Calculated properties

Task: estimate the r2SCAN+rVV10 result for monoclinic N4 Y1 Zr4(31$\bar{2}$) [C2/m].
Answer: E$_{surf}$ 1.73 J/m²

Q: What does HSE06 give for Li on Zn's site in InGaZnO4 [P2/m] (an ordered alloy)?
A: The charge-state transition level (0/+) referenced to the VBM is 0.19 eV, the charge-state transition level (0/+) under the CBM is 2.79 eV, the charge-state transition level (-/0) referenced to the VBM is 0.60 eV and the charge-state transition level (-/0) under the CBM is 2.39 eV.

Q: What does r2SCAN give for phenakite-type beryllium phosphorus nitride (temperature: 300 K)?
A: The lattice contribution to the thermal conductivity is 94 W m⁻¹ K⁻¹, the monoisotopic lattice thermal conductivity is 94 W m⁻¹ K⁻¹, the phonon thermal conductivity κ$_{ph}$ in grains of size 100 nm is 26 W m⁻¹ K⁻¹, the lattice contribution to the thermal diffusivity is 42 mm²/s, the C$_{V}$ per unit volume is 2.23 MJ/(m³ K) and the mode-heat-capacity-weighted average anharmonic linewidth as a percentage of frequency is 0.22.

Task: estimate the r2SCAN+rVV10 result for P-3m1 Ba5Nb4O15(0001) on Fd-3m MgAl2O4(111).
Answer: work of separation 2.50 J/m², d$_{min}$ (film–substrate) 1.89 Å and interface dipole barrier -0.82 eV

Task: estimate the r2SCAN result for the Nb 3d core level of Li4Ta3NbO12 [R3] (reference: niobium, in space group 229).
Answer: electron binding energy with the valence band edge E$_{v}$ taken as zero 204.53 eV, core-level shift (CLS) 2.23 eV, initial-state core-level shift 0.41 eV and final-state contribution to the CLS 1.82 eV

Task: estimate the r2SCAN result for tetragonal Co2 Ti5 Zn1 Zr2 [P4/mbm].
Answer: magnetization 0.044 T and spin polarisation P(E$_{F}$) -8 %

Task: estimate the PBEsol result for a neutral missing barium atom (V$_\text{Ba}$) in tetragonal Ba1 Ca2 Cu1 La1 [P4/mmm] (supercell of 30 atoms).
Answer: mean outward relaxation of the nearest neighbours around the defect -0.080 Å and largest displacement of a host atom 0.301 Å

Q: What does r2SCAN give for cubic Au4 Sb1 Y1 [F$\bar{4}$3m]?
A: The 4d-projected electron count per Y site in the occupied bands is 1.9, the occupied Y 4d band center relative to the Fermi level is -3.62 eV, the 5d-projected electron count per Au site in the occupied bands is 9.7, the occupied Au 5d band center relative to the Fermi level is -4.85 eV, the 5s-projected electron count per Sb site in the occupied bands is 1.8 and the occupied Sb 5s band center relative to the Fermi level is -9.01 eV.